crystal & space group & functional & computed E$_{gap}$ [eV] \\
\hline
rhombohedral caesium germanium bromide & R3m & HSE & 1.5 \\
cubic InMgRbF$_6$ & F$\bar{4}$3m & HSE & 7.6 \\